Computed values

At the PBEsol level, CrMoPt6 (No. 187) (remark: doubtful: two programs disagree under PBEsol; another spin order may be lower) shows a net magnetic moment of 2.65 μB per formula unit. According to PBE, ThOS (thorium oxysulfide) (No. 129) has a net magnetic moment of 0.00 μB per formula unit. At the r2SCAN level, CsPO3 (cesium metaphosphate) (No. 64) shows a net magnetic moment of 0.00 μB per formula unit. At the HSE06 level, CaNiMnGe2 (No. 119) (remark: other calculations of this phase find no net moment) shows a net magnetic moment of 4.07 μB per formula unit.